Formula, Symmetry, Method, Result
Hf3Zr3Ge2Si, P-62m, BEEF-vdW, volume of the unit cell 178.8 Å³; number of formula units Z 1; volume per atom 19.87 Å³
CuPtO3, No. 148, MACE-MPA-0 (machine-learned potential), "volume of the unit cell (hexagonal axes, Z = 6) 336.2 Å³"
Cr2WSe5, No. 12, r2SCAN+rVV10, volume of the unit cell 646.1 Å³; number of formula units Z 4
AgCu2Au, No. 156, DFT (PBEsol), volume of the unit cell 58.12 Å³; number of atoms in the cell 4
Sc2WC2, C2/c, DFT (r2SCAN), volume of the unit cell (Z = 4) 279.6 Å³
RuV2WO10, Pmn21, r2SCAN+rVV10, volume of the unit cell (Z = 2) 427.6 Å³
Ti5VC3, C2/m, DFT (r2SCAN), volume of the unit cell 928.8 Å³; number of formula units Z 8
TaNb6P7, No. 166, DFT (PBE), "volume of the unit cell (hexagonal axes, Z = 3) 684.3 Å³"
Na2HgSiSe4, No. 121, MACE-MPA-0 (machine-learned potential), volume of the unit cell 470.0 Å³; number of formula units Z 2; volume per atom 29.37 Å³
Heusler Co2ZrSn, -, DFT (r2SCAN), volume of the unit cell 245.4 Å³; number of atoms in the cell 16
Au3In, No. 166, DFT (r2SCAN), "volume of the unit cell (hexagonal axes, 36 atoms) 661.7 Å³; volume per atom 18.38 Å³"
cubic SrTiO3, Pm-3m, PET-OMat-S (machine-learned potential), volume of the unit cell (Z = 1) 61.29 Å³